Computed values

Within r2SCAN+rVV10, Fm-3m Al(110)/R3c Ag<sub>3</sub>AsS<sub>3</sub>(11-20) is found to have a shortest distance across the interface of 2.31 Å and an interface dipole Δ of -0.586 eV.